Computed values

crystal  method  areal energy density of the interface [J m⁻²]
WN on AlGaN2(10-10)  r2SCAN meta-GGA  0.53
TiSi2/Ge (110)  r2SCAN meta-GGA  1.07
TaB2 on InAs(001)  r2SCAN meta-GGA  1.33
Ti2In5/N-terminated diamond (100)  r2SCAN meta-GGA  2.35
CrB2/ZnTe (001)  r2SCAN meta-GGA  1.76
Ta2Si on GaAs(001)  r2SCAN meta-GGA  1.38
Sc/InAlAs2 (110)  r2SCAN meta-GGA  -2.48
ReB2 on β-Ga2O3(001)  r2SCAN meta-GGA  3.45
AgZn/Si (100)  r2SCAN meta-GGA  0.92
Hf2Si/Si (100), with interfacial Zr  r2SCAN meta-GGA  0.79
MgEr/InAlP2 (001)  r2SCAN meta-GGA  -1.98
Nb3Ga on Ga2AsSb(110)  r2SCAN meta-GGA  0.59
Tm/AlGaAs2 (110)  r2SCAN meta-GGA  -2.80
TaMoN/Si (110)  r2SCAN meta-GGA  0.33
PdGe/InP (110)  r2SCAN meta-GGA  0.75
Ti3Au on ZnO(10-10)  r2SCAN meta-GGA  -3.20
Zr3In/Cd2SeTe (001)  r2SCAN meta-GGA  -0.54
Pd3B/SiGe (100)  r2SCAN meta-GGA  0.19
ZrH/GaN (0001)  r2SCAN meta-GGA  -0.74
NbAu2/4H-SiC (0001)  r2SCAN meta-GGA  1.66
Hf5Sn3 on Ge(110)  r2SCAN meta-GGA  -0.15
CaMg2/β-Ga2O3 (100)  r2SCAN meta-GGA  -3.73
LaC2 on ZnO(0001)  r2SCAN meta-GGA  -2.60
TiNi2Ga/AlGaN2 (0001)  r2SCAN meta-GGA  1.42
Li/GaP (110)  r2SCAN meta-GGA  -2.48
Pt3Te4/GaN (0001)  r2SCAN meta-GGA  1.46
Ti2AlN/InP (100)  r2SCAN meta-GGA  -0.84
TaB/ZnO (000-1)  r2SCAN meta-GGA  -0.65
Cu/diamond (110)  r2SCAN meta-GGA  4.51
PdSn4/ZnO (10-10)  r2SCAN meta-GGA  0.06
Ta3Sn/O-terminated diamond (110)  r2SCAN meta-GGA  -3.35
Ir2P/diamond (111)  r2SCAN meta-GGA  2.47